First-principles data

1. InGa3Sb4 in P-421m: r²SCAN+rVV10 total magnetic moment 0.00 μB per formula unit
2. RbGeCl3 in R3c: r²SCAN+rVV10 total magnetic moment 0.00 μB per formula unit
3. Ba$_{3}$Cu$_{2}$InO$_{5}$ScTe$_{2}$ in I4mm: HSE06 total magnetic moment 0.00 μB per formula unit
4. GeMnTa in P$\bar{6}$2m: PBEsol total magnetic moment 0.65 μB per formula unit
5. CrLa$_{2}$Mn$_{6}$O$_{24}$Rh$_{7}$ in R$\bar{3}$: HSE06 (remark: the magnetic order is undecided) total magnetic moment 3.00 μB per formula unit
6. LaMnNbO6 in P312: MS0 (remark: another spin order may be lower) total magnetic moment 3.00 μB per formula unit
7. F$_{6}$FeHf in Immm: r²SCAN+U total magnetic moment 0.00 μB per formula unit
8. Na3(OH)Te in R3m: r²SCAN+rVV10 total magnetic moment 0.00 μB per formula unit